DFT results

| formula | space group | theory | result |
|---|---|---|---|
| barium metaniobate (BaNb2O6) | Pbam, no. 55 | DFT (PBEsol) | volume of the unit cell (18 atoms) 246.0 Å³ |
| C5H5O3N | P-1, no. 2 | r²SCAN+rVV10 | volume of the unit cell 252.8 Å³; number of formula units Z 2 |
| rutile tin(IV) oxide | - | DFT (PBEsol) | volume of the unit cell (Z = 2) 72.69 Å³; volume per atom 12.12 Å³ |
| In3GaAsSb3 | Cm, no. 8 | PET-OMat-S (machine-learned potential) | volume of the unit cell (16 atoms) 528.1 Å³ |
| BaSrTa2N2O4 | I4mm, no. 107 | DFT (r2SCAN) | volume of the unit cell 277.7 Å³; number of formula units Z 2; volume per atom 13.88 Å³ |
| MoRh | P4/mmm, no. 123 | MACE-MPA-0 (machine-learned potential) | volume of the unit cell (2 atoms) 29.67 Å³; volume per atom 14.83 Å³ |
| CsPaSe3 | P63/mmc, no. 194 | HSEsol | volume of the unit cell 357.3 Å³; number of formula units Z 2; volume per atom 35.73 Å³ |
| Zn3SeS2 | Cc, no. 9 | hybrid DFT (HSE06) | volume of the unit cell (Z = 4) 503.3 Å³; volume per atom 20.97 Å³ |